## C18H13N3O3 (P-1, No. 2)
r2SCAN+rVV10 results
C 2p orbital occupancy per atom: 2.7
barycentre of the filled part of the C 2p band referenced to the valence band edge Ev: -5.32 eV
H 1s orbital occupancy per atom: 0.7
barycentre of the filled part of the H 1s band referenced to the valence band edge Ev: -6.43 eV
O 2p orbital occupancy per atom: 4.4
barycentre of the filled part of the O 2p band referenced to the valence band edge Ev: -4.63 eV

## ZnPt3O6 (Cmmm, No. 65)
r2SCAN results
Zn 3d orbital occupancy per atom: 10
barycentre of the filled part of the Zn 3d band referenced to the valence band edge Ev: -6.21 eV
Pt 5d orbital occupancy per atom: 7.9
barycentre of the filled part of the Pt 5d band referenced to the valence band edge Ev: -4.24 eV
O 2p orbital occupancy per atom: 4.9
barycentre of the filled part of the O 2p band referenced to the valence band edge Ev: -5.53 eV

## Mg3PdAu2 (P4/mmm, No. 123)
r2SCAN results
Pd 4d orbital occupancy per atom: 9.7
occupied Pd 4d band center relative to the Fermi level: -3.11 eV
Au 5d orbital occupancy per atom: 9.8
occupied Au 5d band center relative to the Fermi level: -5.07 eV

## RbCaBiBr6 (P312)
r2SCAN+rVV10 results
Rb 4p orbital occupancy per atom: 6.0
barycentre of the filled part of the Rb 4p band referenced to the valence band edge Ev: -9.06 eV
Bi 6s orbital occupancy per atom: 2.0
barycentre of the filled part of the Bi 6s band referenced to the valence band edge Ev: -9.10 eV
Bi 6p orbital occupancy per atom: 2.0
Br 4p orbital occupancy per atom: 5.6

## Sr2PtAg2 (Cmcm)
r2SCAN results
Pt 5d orbital occupancy per atom: 9.5
occupied Pt 5d band center relative to the Fermi level: -2.60 eV
Ag 4d orbital occupancy per atom: 9.9
occupied Ag 4d band center relative to the Fermi level: -4.87 eV

## FrAs4O6Cl (P6/mmm, No. 191)
r2SCAN+rVV10 results
As 4s orbital occupancy per atom: 1.4
barycentre of the filled part of the As 4s band referenced to the valence band edge Ev: -7.08 eV
As 4p orbital occupancy per atom: 1.7
barycentre of the filled part of the As 4p band referenced to the valence band edge Ev: -4.14 eV
O 2p orbital occupancy per atom: 4.9
barycentre of the filled part of the O 2p band referenced to the valence band edge Ev: -3.63 eV

## Pt2SnBi3 (Pm, No. 6)
r2SCAN+rVV10 results
Pt 5d orbital occupancy per atom: 9.0
occupied Pt 5d band center relative to the Fermi level: -3.70 eV
Sn 5s orbital occupancy per atom: 1.6
occupied Sn 5s band center relative to the Fermi level: -7.24 eV
Sn 5p orbital occupancy per atom: 2.5
occupied Sn 5p band center relative to the Fermi level: -3.02 eV

## ZrIrPdGa (I-4m2, No. 119)
r2SCAN results
Zr 4d orbital occupancy per atom: 3.0
occupied Zr 4d band center relative to the Fermi level: -3.30 eV
Ir 5d orbital occupancy per atom: 8.0
occupied Ir 5d band center relative to the Fermi level: -3.14 eV
Pd 4d orbital occupancy per atom: 9.2
occupied Pd 4d band center relative to the Fermi level: -4.06 eV

## Na5VO5 (Pbcm)
r2SCAN results
V 3d orbital occupancy per atom: 3.0
barycentre of the filled part of the V 3d band referenced to the valence band edge Ev: -4.58 eV
O 2p orbital occupancy per atom: 5.1
barycentre of the filled part of the O 2p band referenced to the valence band edge Ev: -2.85 eV

## Sr2N (R-3m, No. 166)
r2SCAN+rVV10 results
N 2p orbital occupancy per atom: 4.8
occupied N 2p band center relative to the Fermi level: -1.78 eV

## Ra2HOAt (C2/m, No. 12)
r2SCAN+rVV10 results
O 2p orbital occupancy per atom: 5.5
barycentre of the filled part of the O 2p band referenced to the valence band edge Ev: -0.68 eV
H 1s orbital occupancy per atom: 1.7
barycentre of the filled part of the H 1s band referenced to the valence band edge Ev: -0.98 eV
At 6p orbital occupancy per atom: 5.7
barycentre of the filled part of the At 6p band referenced to the valence band edge Ev: -1.84 eV

## KCu2H3Se2O10 (C2/m, No. 12)
r2SCAN+U results
Se 4p orbital occupancy per atom: 1.4
barycentre of the filled part of the Se 4p band referenced to the valence band edge Ev: -5.74 eV
O 2p orbital occupancy per atom: 5.0
barycentre of the filled part of the O 2p band referenced to the valence band edge Ev: -2.98 eV